| compound | space group | method | unsigned on-site spin magnetic moment (Gd, w/ SOC) [μB] |
|---|---|---|---|
| gadolinium bismuth oxide Gd<sub>3</sub>BiO<sub>7</sub> | P-1 | r2SCAN meta-GGA | 6.82 |